DFT results

## CaRuSb$_2$ in P4/nmm
r²SCAN results
Re(ε) at 633 nm: -5.7
imaginary part of the dielectric constant at a wavelength of 633 nm: 14

## NiCu$_2$Zn in I$\bar{4}$m2
r²SCAN results
Re(ε) at 633 nm: -8.9
imaginary part of the dielectric constant at a wavelength of 633 nm: 24

## CaMg$_9$Au$_2$ in I4$_1$/amd
r²SCAN results
Re(ε) at 633 nm: -19
imaginary part of the dielectric constant at a wavelength of 633 nm: 14

## Ta$_5$B$_2$P in I4/mcm
r²SCAN results
Re(ε) at 633 nm: 3.3
imaginary part of the dielectric constant at a wavelength of 633 nm: 22

## Y$_6$CuAl$_2$ in P4$_2$/mnm
r²SCAN results
Re(ε) at 633 nm: -2.2
imaginary part of the dielectric constant at a wavelength of 633 nm: 17

## Hf$_3$Nb$_2$Ga$_3$ in P6$_3$/mcm
r²SCAN results
Re(ε) at 633 nm: 4.4
imaginary part of the dielectric constant at a wavelength of 633 nm: 26

## Ba$_2$AgAu$_3$Sn$_4$ in P$\bar{4}$m2
r²SCAN results
Re(ε) at 633 nm: -2.9
imaginary part of the dielectric constant at a wavelength of 633 nm: 11

## Ca$_2$NiIr$_3$Sb$_4$ in P$\bar{4}$m2
r²SCAN results
Re(ε) at 633 nm: -3.2
imaginary part of the dielectric constant at a wavelength of 633 nm: 10